Computed values

| crystal | space group | method | result |
|---|---|---|---|
| Mn3Cs2S4 | C222, No. 21 | r²SCAN+rVV10 | formation energy per atom -1.3 eV atom⁻¹ |
| Al7Th2 | Pbam, No. 55 | r²SCAN | spectral width of the hyperbolic regime 0.00 eV; average interband ε₂ between 800 and 2500 nm 67 |